{"compound": "La₆PtP₂Se₃", "space_group": "C2/m, no. 12", "method": "r2SCAN+rVV10", "unit cell volume (Z = 2) [Å³]": 671.0, "volume per atom [Å³]": 27.96}